r²SCAN predicts that SnLa3Ge [Fmmm, #69] has a ⟨V_Bader⟩(La) of 26.6 Å^3, a ⟨V_Bader⟩(Sn) of 39.2 Å^3 and a ⟨V_Bader⟩(Ge) of 32.3 Å^3.